In2AlAsSb2 (Imm2) by HSE06 → conventional cell volume 368.3 Å³, number of atoms in the cell 12, volume per atom 30.69 Å³
BaInSnH (P3m1) by HSE06 → conventional cell volume 106.8 Å³, number of formula units Z 1